Computed values

Sr$_3$BAsO$_3$ in P6$_3$/mmc by PBEsol -> static k value 12.7
Rh (100)/single-layer Bi$_2$Se$_3$ by r2SCAN+rVV10 (remark: the sheet didn't stay whole) -> unrelaxed work of separation W$_{sep}$ 3.685 J/m2, interface distance d 1.792 Å, contact work function 5.217 eV, vacuum level shift on adding the 2D layer -0.220 eV
Ca$_3$Co$_8$B$_6$ in Fmmm by r²SCAN -> intensity reflection coefficient at 450 nm 43 %, intensity reflection coefficient at 550 nm 47 %, intensity reflection coefficient at 633 nm 51 %, intensity reflection coefficient at 650 nm 50 %
LaIr$_2$Sn$_2$ in I4/mmm, with the lattice vectors of LaIr$_2$Ga$_2$ by r²SCAN -> incompressibility 252 GPa
AgBC$_4$N$_4$ in P$\bar{4}$3m by r²SCAN -> mass density 1.95 g/cc, E$_{compound}$ − E$_{competing}$ phases 585 meV per atom, atomization energy per atom 5.56 eV per atom [experiment: density 1.964 g/cm³ (cubic, X-ray density)]
Gd$_2$NBr$_3$ in P$\bar{1}$, at a temperature of 300 K by r2SCAN+rVV10 -> median velocity of phonons carrying heat along the worst-conducting direction 1.2 km/s, median phonon scattering time for heat-carrying modes in the direction of poorest heat conduction 7.2 ps
La$_2$Ni$_9$Ga in Cmmm by r²SCAN -> on-site magnetic moment m_La -0.04 μ_B
BeP2 in C2/c, at 600 K by r²SCAN -> median mean free path of heat carriers 150 nm, median group speed of heat-conducting phonon modes 4.7 km/s, median τ$_{ph}$ (heat carriers) 28 ps
DyAlGe in Cmcm by r²SCAN -> wavelength of the dip in reflectivity 520 nm, reflectance at the dip 51 %
Hf$_2$VFe$_3$ in R$\bar{3}$m by r²SCAN -> L* value 82, a* value -1, b* value 4, CIE 1976 a,b chroma 4
BaMgGa3 in I-4m2 by r²SCAN -> g(E$_F$) 0.37 per eV per atom
NiIr$_2$ in Pnma by r²SCAN -> unsigned on-site spin magnetic moment (Ni, w/ SOC) 0.56 μ_B, unsigned on-site spin magnetic moment (Ir, w/ SOC) 0.23 μ_B, total spin moment M$_{spin}$ with spin–orbit coupling (SOC) 0.98 μB per formula unit
C8H5F2N3S in P21/c by HSE06 -> computed bandgap 3.59 eV
KBiGeTe$_3$ in P3m1 by r2SCAN+rVV10 -> effective mass of conduction electrons within the a–b plane 0.18 mₑ, m$_e$*[001] 14 mₑ
ZrSiO4 in I41/amd, F on O's site next to La on Zr's site by PBE0 -> (+/0) donor level above the valence band 0.62 eV
TlPb$_2$Cl$_6$ in P4$_2$/mnm by r2SCAN+rVV10 -> g(E$_F$) 0.23 per eV per atom